Computed values

At the r2SCAN level, Ag4AuRu3(SO4)8 in C2/m shows a V/N of 13.1 Å3/atom.

According to r2SCAN, rhombohedral LuK₂RbBr₆ in R3 has a V/N of 39.1 Å3/atom.

According to r2SCAN, Li7Ag24 in Amm2 (no spin) has a V/N of 17.0 Å3/atom.

At the r2SCAN+rVV10 level, Sr<sub>2</sub>ZnBiP in Cmc2<sub>1</sub> shows a V/N of 28.7 Å3/atom.